Simulation summary

compound & space group & case & method & remark & formation energy [eV] \\
\hline
BaPdGe & P2$_{1}$3, #198 & neutral $\mathrm{V_{Ba}}$, Ba-rich conditions & r²SCAN & - & 3.32 \\
In$_{5}$Al$_{2}$As$_{6}$Sb & Cm, #8 & neutral $\mathrm{H_{i}}$, 28-atom cell, μ$_{i}$ = μ$_{i}$(pure element) & r²SCAN & doubtful & 1.79 \\
MgSc4Al6O16 & P2/c & neutral O vacancy, O-rich & r²SCAN & - & 6.70 \\
MnFeB$_{2}$ & Amm2, #38 & neutral $\mathrm{Fe_{Mn}}$, 24-atom cell, μ$_{i}$ = μ$_{i}$(pure element) & PET-OMat-S (machine-learned potential) & - & 0.28 \\
Ag$_{2}$CuSnTe$_{4}$ & I$\bar{4}$2m, #121 & neutral $\mathrm{Sn_{Cu}}$, 32-atom cell, μ$_{i}$ = μ$_{i}$(pure element) & BEEF-vdW & doubtful: it includes the strain energy of another functional's geometry & 0.53 \\
Hf$_{2}$TiS$_{2}$Se$_{4}$ & P$\bar{3}$m1, #164 & neutral $\mathrm{Ti_{Hf}}$, 36-atom cell, μ$_{i}$ = μ$_{i}$(pure element) & r2SCAN+D3(BJ) & - & 0.73 \\
Mg$_{2}$Hg$_{4}$Se$_{3}$Te$_{3}$ & P1, #1 & neutral $\mathrm{V_{Mg}}$ (next to 3 Se and 1 Te), 36-atom cell, μ$_{i}$ = μ$_{i}$(pure element) & WC & doubtful: it includes the strain energy of another functional's geometry & 4.25 \\
LaHfAu$_{2}$Ga$_{2}$ & Amm2, #38 & neutral $\mathrm{V_{Ga}}$, 24-atom cell, μ$_{i}$ = μ$_{i}$(pure element) & AM05 & doubtful: it includes the strain energy of another functional's geometry & 2.49 \\
Y$_{3}$PdAl$_{5}$ & P31m, #157 & neutral $\mathrm{V_{Al}}$ (6-fold site), 27-atom cell, μ$_{i}$ = μ$_{i}$(pure element) & DFT-LDA & doubtful: it includes the strain energy of another functional's geometry & 2.59 \\
VNbW2O10 & P4mm & neutral V-on-W antisite, 28-atom cell, from the pure elements & HSE & doubtful: it includes the strain energy of another functional's geometry & -1.94 \\
Ta$_{2}$PdC & R$\bar{3}$m, #166 & neutral $\mathrm{V_{Pd}}$, 28-atom cell, μ$_{i}$ = μ$_{i}$(pure element) & r²SCAN & - & 2.58 \\
ScPtZn & Cmcm, #63 & neutral $\mathrm{Pt_{i}}$, 36-atom cell, μ$_{i}$ = μ$_{i}$(pure element) & r2SCAN+SOC & doubtful: it includes the strain energy of another functional's geometry & 0.83 \\